compound & symmetry & functional & result \\
\hline
Na2CaPaF8 & I-4m2, #119 & r²SCAN & electron occupation of the 6d subshell per protactinium atom 1.1; band center ε_6d − E_VBM of occupied Pa states -7.69 eV; electron occupation of the 5f subshell per protactinium atom 1.6; band center ε_5f − E_VBM of occupied Pa states -2.65 eV; electron occupation of the 2p subshell per fluorine atom 5.6; band center ε_2p − E_VBM of occupied F states -6.62 eV \\
K3BiTe3 & P213 & r2SCAN+rVV10 & electron occupation of the 3p subshell per potassium atom 6.0; band center ε_3p − E_VBM of occupied K states -13.38 eV; electron occupation of the 6s subshell per bismuth atom 1.9; band center ε_6s − E_VBM of occupied Bi states -10.41 eV; electron occupation of the 6p subshell per bismuth atom 2.7; electron occupation of the 5s subshell per tellurium atom 1.8 \\
Tl2RhF5 & C2/c & r²SCAN & electron occupation of the 2p subshell per fluorine atom 5.6; band center ε_2p − E_VBM of occupied F states -4.48 eV \\
Au3TiTe4 & P-43m, #215 & r2SCAN+rVV10 & electron occupation of the 5d subshell per gold atom 9.7; centre of gravity of the occupied Au 5d states with respect to the Fermi energy -4.42 eV; electron occupation of the 3d subshell per titanium atom 2.9; centre of gravity of the occupied Ti 3d states with respect to the Fermi energy -1.62 eV; electron occupation of the 5s subshell per tellurium atom 1.9; centre of gravity of the occupied Te 5s states with respect to the Fermi energy -11.32 eV \\
C2H9GaN2 & Cc, #9 & r2SCAN+rVV10 & electron occupation of the 2p subshell per nitrogen atom 3.5; band center ε_2p − E_VBM of occupied N states -4.62 eV; electron occupation of the 1s subshell per hydrogen atom 0.8; band center ε_1s − E_VBM of occupied H states -4.76 eV; electron occupation of the 4s subshell per gallium atom 0.9; band center ε_4s − E_VBM of occupied Ga states -6.36 eV \\
LiTlThTe3 & Cmcm, #63 & r2SCAN+rVV10 & electron occupation of the 5s subshell per tellurium atom 1.7; band center ε_5s − E_VBM of occupied Te states -10.05 eV; electron occupation of the 5p subshell per tellurium atom 4.5; band center ε_5p − E_VBM of occupied Te states -1.59 eV \\
K3TlTh2S6 & C2/m, #12 & r2SCAN+rVV10 & electron occupation of the 5f subshell per thorium atom 0.6; band center ε_5f − E_VBM of occupied Th states -1.82 eV; electron occupation of the 3p subshell per sulfur atom 4.8; band center ε_3p − E_VBM of occupied S states -2.15 eV \\
ZrP & Fm-3m, #225 & r²SCAN & electron occupation of the 4d subshell per zirconium atom 3.1; centre of gravity of the occupied Zr 4d states with respect to the Fermi energy -3.60 eV; electron occupation of the 3p subshell per phosphorus atom 3.8; centre of gravity of the occupied P 3p states with respect to the Fermi energy -4.19 eV \\
K3Ag3HgBr8 & R-3m & r2SCAN+rVV10 & electron occupation of the 4p subshell per bromine atom 5.6; band center ε_4p − E_VBM of occupied Br states -2.10 eV \\
BaRu2Ga9 & P6/mmm, #191 & r²SCAN & electron occupation of the 5p subshell per barium atom 5.9; centre of gravity of the occupied Ba 5p states with respect to the Fermi energy -13.83 eV; electron occupation of the 4d subshell per ruthenium atom 7.5; centre of gravity of the occupied Ru 4d states with respect to the Fermi energy -2.57 eV; electron occupation of the 4s subshell per gallium atom 1.1; centre of gravity of the occupied Ga 4s states with respect to the Fermi energy -6.08 eV \\
Rb2Hg2Te2S & C2/m, #12 & r2SCAN+rVV10 & electron occupation of the 5p subshell per tellurium atom 5.0; band center ε_5p − E_VBM of occupied Te states -1.71 eV; electron occupation of the 3p subshell per sulfur atom 5.3; band center ε_3p − E_VBM of occupied S states -1.40 eV \\
Tl2MgSnCl6 & P21/c, #14 & r2SCAN+rVV10 & electron occupation of the 6s subshell per thallium atom 2.0; band center ε_6s − E_VBM of occupied Tl states -3.39 eV; electron occupation of the 6p subshell per thallium atom 0.7; electron occupation of the 5s subshell per tin atom 1.9; band center ε_5s − E_VBM of occupied Sn states -4.29 eV; electron occupation of the 5p subshell per tin atom 1.3 \\
Ag2SnAsTe4 & P2/m, #10 & r2SCAN+rVV10 & electron occupation of the 4d subshell per silver atom 9.8; centre of gravity of the occupied Ag 4d states with respect to the Fermi energy -4.52 eV; electron occupation of the 5s subshell per tin atom 1.7; centre of gravity of the occupied Sn 5s states with respect to the Fermi energy -6.88 eV; electron occupation of the 5p subshell per tin atom 2.1; electron occupation of the 4s subshell per arsenic atom 1.9 \\
C6H7BrClN & P-1, #2 & r2SCAN+rVV10 & electron occupation of the 2p subshell per carbon atom 2.8; band center ε_2p − E_VBM of occupied C states -4.79 eV; electron occupation of the 1s subshell per hydrogen atom 0.6; band center ε_1s − E_VBM of occupied H states -6.44 eV; electron occupation of the 2p subshell per nitrogen atom 3.9; band center ε_2p − E_VBM of occupied N states -8.04 eV \\
Cu2Te2O5Cl2 & P-4, #81 & r2SCAN+U & electron occupation of the 3p subshell per chlorine atom 5.6; band center ε_3p − E_VBM of occupied Cl states -1.38 eV; electron occupation of the 2p subshell per oxygen atom 5.0; band center ε_2p − E_VBM of occupied O states -3.27 eV \\
Rb3K3PuBr8 & R-3m & r2SCAN+U & electron occupation of the 4p subshell per rubidium atom 6.0; band center ε_4p − E_VBM of occupied Rb states -13.27 eV; electron occupation of the 3p subshell per potassium atom 5.8; band center ε_3p − E_VBM of occupied K states -15.96 eV; electron occupation of the 6d subshell per plutonium atom 1.0; band center ε_6d − E_VBM of occupied Pu states -5.28 eV \\
C12H8Br2O2S & C2/c & r2SCAN+rVV10 & electron occupation of the 3p subshell per sulfur atom 1.7; band center ε_3p − E_VBM of occupied S states -6.93 eV; electron occupation of the 4p subshell per bromine atom 5.0; band center ε_4p − E_VBM of occupied Br states -2.07 eV \\
MgNbCo2 & Fm-3m, #225 & r²SCAN & electron occupation of the 4d subshell per niobium atom 4.7; centre of gravity of the occupied Nb 4d states with respect to the Fermi energy -2.73 eV; electron occupation of the 3d subshell per cobalt atom 7.8; centre of gravity of the occupied Co 3d states with respect to the Fermi energy -2.43 eV \\
GaCrTiO6 & P42nm, #102 & r2SCAN+U & electron occupation of the 3d subshell per titanium atom 1.8; band center ε_3d − E_VBM of occupied Ti states -3.85 eV; electron occupation of the 2p subshell per oxygen atom 4.8; band center ε_2p − E_VBM of occupied O states -3.19 eV \\
Hf2Pt2Sn & P4/mbm, #127 & r²SCAN & electron occupation of the 5d subshell per hafnium atom 3.0; centre of gravity of the occupied Hf 5d states with respect to the Fermi energy -3.38 eV; electron occupation of the 5d subshell per platinum atom 8.9; centre of gravity of the occupied Pt 5d states with respect to the Fermi energy -4.35 eV; electron occupation of the 5s subshell per tin atom 1.4; centre of gravity of the occupied Sn 5s states with respect to the Fermi energy -8.20 eV \\
(NH3OH)2SiF6·2H2O & C2/c, #15 & r2SCAN+rVV10 & electron occupation of the 2p subshell per oxygen atom 4.8; band center ε_2p − E_VBM of occupied O states -2.85 eV; electron occupation of the 2p subshell per fluorine atom 5.7; band center ε_2p − E_VBM of occupied F states -2.69 eV \\
BaUNpS6 & P-31c, #163 & r2SCAN+rVV10 & electron occupation of the 5p subshell per barium atom 6.0; band center ε_5p − E_VBM of occupied Ba states -12.31 eV; electron occupation of the 6d subshell per uranium atom 2.9; electron occupation of the 5f subshell per uranium atom 2.7; band center ε_5f − E_VBM of occupied U states -1.28 eV; electron occupation of the 6d subshell per neptunium atom 2.3 \\
PbYCuS3 & Pnma, #62 & r²SCAN & electron occupation of the 6s subshell per lead atom 2.0; band center ε_6s − E_VBM of occupied Pb states -7.47 eV; electron occupation of the 6p subshell per lead atom 1.4; electron occupation of the 4d subshell per yttrium atom 1.9; electron occupation of the 3d subshell per copper atom 9.7; band center ε_3d − E_VBM of occupied Cu states -1.86 eV \\
Gd4CoI5 & P-1, #2 & r2SCAN+rVV10 & electron occupation of the 5d subshell per gadolinium atom 2.2; centre of gravity of the occupied Gd 5d states with respect to the Fermi energy -2.66 eV; electron occupation of the 4f subshell per gadolinium atom 7.1; centre of gravity of the occupied Gd 4f states with respect to the Fermi energy -5.90 eV; electron occupation of the 3d subshell per cobalt atom 7.8; centre of gravity of the occupied Co 3d states with respect to the Fermi energy -2.09 eV \\
La2Ga3Ge & P-6m2, #187 & r²SCAN & electron occupation of the 4p subshell per gallium atom 2.2; centre of gravity of the occupied Ga 4p states with respect to the Fermi energy -2.57 eV; electron occupation of the 4s subshell per germanium atom 1.2; centre of gravity of the occupied Ge 4s states with respect to the Fermi energy -9.14 eV; electron occupation of the 4p subshell per germanium atom 2.8; centre of gravity of the occupied Ge 4p states with respect to the Fermi energy -3.13 eV \\
Rb3ZnMn2F9 & P-3m1, #164 & r2SCAN+U & electron occupation of the 2p subshell per fluorine atom 5.8; band center ε_2p − E_VBM of occupied F states -3.83 eV \\
InSbO4 & P21/c, #14 & r²SCAN & electron occupation of the 5s subshell per indium atom 0.5; band center ε_5s − E_VBM of occupied In states -4.73 eV; electron occupation of the 5p subshell per indium atom 0.7; band center ε_5p − E_VBM of occupied In states -2.95 eV; electron occupation of the 5s subshell per antimony atom 0.7; band center ε_5s − E_VBM of occupied Sb states -7.93 eV \\
Rb2FeSe2 & Ibam, #72 & r2SCAN+rVV10 & electron occupation of the 4p subshell per rubidium atom 6.0; band center ε_4p − E_VBM of occupied Rb states -11.78 eV; electron occupation of the 3d subshell per iron atom 6.4; band center ε_3d − E_VBM of occupied Fe states -2.97 eV; electron occupation of the 4p subshell per selenium atom 5.2; band center ε_4p − E_VBM of occupied Se states -2.58 eV \\
Mg3SnBr8 & R-3m & r2SCAN+rVV10 & electron occupation of the 5s subshell per tin atom 2.0; band center ε_5s − E_VBM of occupied Sn states -5.01 eV; electron occupation of the 5p subshell per tin atom 1.5; electron occupation of the 4p subshell per bromine atom 5.6; band center ε_4p − E_VBM of occupied Br states -2.95 eV \\
Y3ScSb4 & Cmmm & r2SCAN+rVV10 & electron occupation of the 4d subshell per yttrium atom 2.0; electron occupation of the 3d subshell per scandium atom 1.7; centre of gravity of the occupied Sc 3d states with respect to the Fermi energy -2.05 eV; electron occupation of the 5s subshell per antimony atom 1.5; centre of gravity of the occupied Sb 5s states with respect to the Fermi energy -9.17 eV; electron occupation of the 5p subshell per antimony atom 3.9 \\
NiPd4Al & Cmmm, #65 & r²SCAN & electron occupation of the 3d subshell per nickel atom 8.7; centre of gravity of the occupied Ni 3d states with respect to the Fermi energy -1.94 eV; electron occupation of the 4d subshell per palladium atom 9.4; centre of gravity of the occupied Pd 4d states with respect to the Fermi energy -3.03 eV; electron occupation of the 3p subshell per aluminum atom 2.1; centre of gravity of the occupied Al 3p states with respect to the Fermi energy -4.22 eV \\
Fr2RbYF6 & Fm-3m, #225 & r²SCAN & electron occupation of the 4p subshell per rubidium atom 6.0; band center ε_4p − E_VBM of occupied Rb states -6.28 eV; electron occupation of the 4d subshell per yttrium atom 1.0; band center ε_4d − E_VBM of occupied Y states -1.13 eV; electron occupation of the 2p subshell per fluorine atom 5.7; band center ε_2p − E_VBM of occupied F states -0.49 eV \\